Computed values

## hafnium diarsenide (Pnma, #62)
DFT-r2SCAN results
volume of the unit cell: 225.6 Å³
number of formula units Z: 4

## YScSi₂O₇ (C2, #5)
MACE-MPA-0 (machine-learned potential) results
volume of the unit cell (Z = 2): 275.8 Å³

## ZnCdHg4Se2Te4 (C2)
MACE-MPA-0+D3(BJ) (machine-learned potential) results
remark: doubtful: it relaxed to a cell whose proportions differ from the given one's by over 8%
volume of the unit cell (24 atoms): 689.4 Å³

## ordered Ba₀.₅Sr₀.₅Y₂CuO₅ (Pmc2₁, #26)
DFT-r2SCAN results
volume of the unit cell: 484.6 Å³
number of atoms in the cell: 36

## Ta₃Pb₃Se₄S₂ (P321, #150)
DFT (LDA) results
volume of the unit cell (Z = 1): 268.3 Å³

## MgZrAs₂Se₆ (Pm, #6)
r2SCAN+rVV10 results
volume of the unit cell (10 atoms): 242.0 Å³
volume per atom: 24.20 Å³

## Rb2SiF6 (Fm-3m)
DFT-r2SCAN results
volume of the unit cell: 592.6 Å³
number of formula units Z: 4

## PbGe₃Te₄ (Cm, #8)
DFT-r2SCAN results
volume of the unit cell: 478.0 Å³
number of atoms in the cell: 16